{"compound": "C2CoN2S2", "space_group": "C2/m", "method": "r2SCAN+rVV10", "shortest distance from S to its first shell of neighbours [Å]": 1.640, "longest distance from S to its first shell of neighbours [Å]": 1.640}